Formula & Space group & experiment & Functional & Phonon contribution to the entropy (T = 50 K) [J/(mol K)] & Phonon contribution to the entropy (T = 100 K) [J/(mol K)] & Phonon contribution to the entropy (T = 200 K) [J/(mol K)] & Phonon contribution to the entropy (T = 298 K) [J/(mol K)] & Phonon contribution to the entropy (T = 600 K) [J/(mol K)] & Phonon contribution to the entropy (T = 1000 K) [J/(mol K)] \\
\hline
CsGdMnSe3 & Cmcm & - & r2SCAN+rVV10 & 44.4 & 108.6 & 197.4 & 253.8 & 356.4 & 432.6 \\
Y$_4$CaSi$_3$O$_{13}$ & No. 173 & - & r2SCAN & 21 & 90 & 244 & 376 & 674 & 924 \\
Fe$_2$Y$_2$Si$_2$C & No. 12 & - & r2SCAN & 7.7 & 39.2 & 109.2 & 163.8 & 275.1 & 361.2 \\
lanthanum silver oxysulfide (LaAgOS) & No. 129 & - & r2SCAN & 20.4 & 51.6 & 101.2 & 136.0 & 202.0 & 252.4 \\
ZrGa$_2$I$_6$ & No. 148 & - & r2SCAN+rVV10 & 109.8 & 228.6 & 372.6 & 459.9 & 615.6 & 729.9 \\
Ca$_4$GeP$_4$ & No. 137 & - & r2SCAN & 18.0 & 75.6 & 185.4 & 264.6 & 414.9 & 527.4 \\
MgBa$_2$Se$_3$ & No. 62 & - & r2SCAN+rVV10 & 36.6 & 99.0 & 186.0 & 241.8 & 344.4 & 420.0 \\
AuNiCuO$_4$ & No. 74 & - & r2SCAN+U & 9.8 & 37.8 & 98.0 & 149.8 & 259.0 & 345.1 \\
CoCu$_2$SiO$_5$ & No. 12 & - & r2SCAN+U & 10.8 & 41.4 & 108.9 & 167.4 & 297.9 & 405.9 \\
FeSi4P4 & P1 & - & r2SCAN & 3.6 & 26.1 & 96.3 & 160.2 & 298.8 & 409.5 \\
Ga$_2$Se$_2$S & No. 44 & - & r2SCAN+rVV10 & 21.5 & 60.5 & 123.5 & 168.0 & 251.5 & 314.0 \\
caesium pentafluorotellurate(IV) (CsTeF$_5$) & No. 62 & - & r2SCAN & 49.0 & 102.9 & 182.0 & 239.4 & 352.1 & 439.6 \\
Ga$_2$Zn$_3$CdAg$_2$S$_8$ & No. 1 & - & r2SCAN & 75 & 190 & 382 & 522 & 786 & 987 \\
ZnAs & Pbca & - & r2SCAN & 8.8 & 26.4 & 54.2 & 72.6 & 106.6 & 131.8 \\
AlScCaSiO$_6$ & No. 5 & - & r2SCAN & 5 & 28 & 92 & 152 & 291 & 410 \\
CsK2Ag3Bi2 & R-3m & - & r2SCAN+rVV10 & 101.6 & 209.6 & 338.4 & 416.0 & 554.4 & 656.0 \\
Gd$_2$NBr$_3$ & No. 2 & - & r2SCAN+rVV10 & 37.2 & 94.2 & 174.0 & 227.4 & 326.4 & 402.0 \\
BeCsCl$_3$ & No. 12 & - & r2SCAN+rVV10 & 34.0 & 77.0 & 138.0 & 180.0 & 261.5 & 323.5 \\
GaAg$_2$S$_3$ & No. 9 & - & r2SCAN & 39.6 & 87.6 & 163.8 & 216.6 & 316.8 & 392.4 \\
La$_2$Ba$_2$O$_5$ & No. 62 & - & r2SCAN & 37.8 & 101.7 & 208.8 & 285.3 & 432.9 & 545.4 \\
AuTaS2 & P-6m2 & - & r2SCAN & 19.6 & 46.0 & 90.0 & 122.8 & 187.6 & 237.6 \\
ordered Mg$_{0.5}$Cd$_{0.5}$Se & No. 160 & - & r2SCAN+rVV10 & 12.6 & 30.2 & 57.0 & 75.2 & 109.0 & 134.2 \\
UBa$_2$K$_3$S$_6$ & No. 12 & - & r2SCAN+rVV10 & 56 & 161 & 325 & 436 & 638 & 791 \\
PtAgSbO$_6$ & No. 163 & - & r2SCAN & 15.3 & 48.6 & 118.8 & 180.0 & 314.1 & 423.0 \\
Cd$_2$OS & No. 36 & - & r2SCAN & 21.6 & 52.4 & 100.4 & 134.4 & 200.4 & 250.4 \\
MnAlSi & I4mm & - & r2SCAN & 0.9 & 7.5 & 31.5 & 53.7 & 100.5 & 137.4 \\
tricalcium dinitride (Ca$_3$N$_2$) & No. 12 & Ca3N2 (Ia-3): standard entropy 100 J/(mol K) (298 K) & r2SCAN & 7.5 & 29.5 & 79.5 & 119.0 & 199.5 & 261.5 \\
NbZnLaBaO$_6$ & No. 1 & - & r2SCAN & 21 & 70 & 166 & 242 & 398 & 521 \\
BiYF$_6$ & No. 225 & - & r2SCAN & 51.2 & 118.4 & 217.6 & 286.4 & 418.4 & 518.4 \\
RbNa3Li12Si4O16 & I4/m & - & r2SCAN & 25 & 119 & 356 & 576 & 1084 & 1512 \\
W$_2$NaK$_3$O$_8$ & No. 15 & - & r2SCAN & 62 & 157 & 304 & 409 & 622 & 791 \\
Sc$_4$GeTe$_4$ & No. 12 & - & r2SCAN+rVV10 & 37.8 & 117.9 & 243.9 & 327.6 & 479.7 & 594.0 \\